1. ScW₂B₄ (#71): DFT (r2SCAN) cell volume 139.7 Å³, number of formula units Z 2, volume per atom 9.980 Å³
2. ordered Sc₀.₅Al₀.₅N (#12): r2SCAN+D3(BJ) cell volume V (16 atoms) 156.8 Å³
3. Ba3SrAsSbBr2 (Pm): hybrid DFT (HSE06) unit-cell volume (8 atoms) 317.5 Å³, volume per atom 39.69 Å³
4. KCdAs (Pbca): DFT (r2SCAN) conventional cell volume (24 atoms) 712.3 Å³, volume per atom 29.68 Å³
5. CdNp4O12 (C2/m): r2SCAN+U cell volume V 545.7 Å³, number of formula units Z 2
6. ordered YPd₂In₀.₅Al₀.₅ (#164): DFT (r2SCAN) unit-cell volume (8 atoms) 155.9 Å³, volume per atom 19.49 Å³
7. Zn₄SSe₂Te (#121): DFT (LDA) cell volume V 355.8 Å³, number of formula units Z 2
8. Lu2ScAlO6 (R-3): DFT (PBEsol) unit cell volume (hexagonal axes) 335.9 Å³, number of formula units Z 3, volume per atom 11.20 Å³
9. Zn₆Te₅O (#23): MACE-MPA-0 (machine-learned potential) volume of the conventional unit cell (24 atoms) 561.1 Å³
10. RuTi₃Al₄ (#123): DFT (r2SCAN) cell volume (8 atoms) 122.9 Å³
11. Ba2ZrTiO6 (P4/mmm): PW91 unit-cell volume 141.6 Å³, number of formula units Z 1
12. GdFeO3-type BiMnO₃: DFT (r2SCAN) conventional cell volume 237.4 Å³, number of formula units Z 4, volume per atom 11.87 Å³
13. Na₂PtCl₆ (#225): DFT (LDA) conventional cell volume 793.2 Å³, number of formula units Z 4
14. LuCo₃B₂ (#191): AM05 volume of the unit cell (Z = 1) 61.56 Å³
15. Ga5N2PAs2 (R3m): PET-MAD-S 1.6 (machine-learned potential) unit cell volume (hexagonal axes) 521.5 Å³, number of formula units Z 3
16. Sn2SiGeO8 (Pmmm): PBEsol+D3(BJ) conventional cell volume 127.5 Å³, number of formula units Z 1
17. K2Ba3F8 (P-3m1): r2SCAN+rVV10 unit cell volume 264.7 Å³, number of formula units Z 1
18. Sc₆Al₂N (#225): DFT (r2SCAN) unit cell volume 696.8 Å³, number of atoms in the cell 36
19. MgVBr₄ (#10): r2SCAN+D3(BJ) cell volume V (Z = 1) 155.7 Å³
20. Ca₂Fe₂Ge₂N (#12): MACE-MPA-0 (machine-learned potential) unit cell volume 233.0 Å³, number of formula units Z 2
21. CdIn₂Te₄ (#87): DFT (LDA) volume of the conventional unit cell 466.3 Å³, number of formula units Z 2
22. YCoC (#131): MACE-MPA-0 (machine-learned potential) cell volume (Z = 2) 91.23 Å³, volume per atom 15.21 Å³
23. HfW₂SiC₄ (#156): r2SCAN+rVV10 unit cell volume 103.4 Å³, number of formula units Z 1, volume per atom 12.93 Å³
24. LiPtH (#187): DFT (r2SCAN) unit-cell volume 28.62 Å³, number of atoms in the cell 3, volume per atom 9.540 Å³
25. TaSi₂ (#63): SevenNet-0 (machine-learned potential) conventional cell volume 179.9 Å³, number of atoms in the cell 12
26. Li2ScGaTe4 (I-4): vdW-DF3-opt1 unit-cell volume 499.5 Å³, number of formula units Z 2
27. SrGaAlSe₄ (#125): PET-OMat-S (machine-learned potential) volume of the conventional unit cell 388.9 Å³, number of atoms in the cell 14
28. In5Te2Se2S (R3m): SevenNet-l3i5 (machine-learned potential) unit-cell volume (hexagonal axes) 831.1 Å³, number of formula units Z 3
29. YNbO₄ (#14): AM05 cell volume V (12 atoms) 158.3 Å³
30. Zr8Pt4Zn3Hg (Immm): DFT (r2SCAN) unit-cell volume (32 atoms) 597.4 Å³
31. Fe₆Zn (#166): DFT (r2SCAN) cell volume V (hexagonal axes) 249.9 Å³, number of atoms in the cell 21, volume per atom 11.90 Å³
32. Rb₃TlF₆ (#139): DFT (r2SCAN) unit cell volume (20 atoms) 453.0 Å³, volume per atom 22.65 Å³